Simulation summary

formula & symmetry & system & measured & functional & remark & calculated bandgap energy [eV] \\
\hline
Ni2 O6 Sb1 Tm1 & R3 & - & - & HSE & 4f levels left out & 4.23 \\
Rb4BeO3 & P-1 & - & - & HSE & - & 3.14 \\
Ca3 O9 Sc4 & R-3 & - & - & evGW@r2SCAN & - & 6.50 \\
InGa3Sb4 & P-43m & - & Ga0.75In0.25Sb (alloy, F-43m): band gap 0.5 eV (polycrystal, 300 K, electrical and optical) & HSE & - & 0.53 \\
ZrAlC & P4/nmm & - & - & WC & - & 0.00 \\
Ce2 Cs3 Pu1 Te6 & C2/m & - & - & HSE & - & 1.90 \\
Cs2 Ni1 O6 Te1 & P-3m1 & - & - & HSE & - & 3.02 \\
zircon-type GdVO$_{4}$ & - & - & - & HSE06+D3 & - & 4.65 \\
Ge3 O9 Y2 & P6$_{3}$/m & - & - & DD-r2SCANH with spin-orbit coupling & - & 7.05 \\
Br4 Cl2 In1 Lu1 & C2 & - & - & r²SCAN & - & 3.34 \\
(010)-oriented Ag1 Sn1 Te3 Y1 surface & P2$_{1}$/m & thickness t = 8.5 Å & - & HISS+SOC & - & 1.41 \\
Ba3 Gd2 P4 S16 & Pbcn & - & - & r2SCAN+rVV10 & - & 2.58 \\
ordered Si$_{0.3}$Ge$_{0.7}$ & R3m & (0001) plane strained biaxially by +2% & - & GFN1-xTB (tight binding) & doubtful: the gap is so narrow that the bands may be crossed or inverted & 0.05 \\
Br8 Ca2 Sn1 Sr1 & P2/m & - & - & HSE & - & 3.99 \\
As1 In5 N2 Sb2 & Cm & - & - & HSE & - & 0.00 \\
Ce1 Cl6 Cs1 Na2 & R3 & - & - & PBE0 & - & 5.69 \\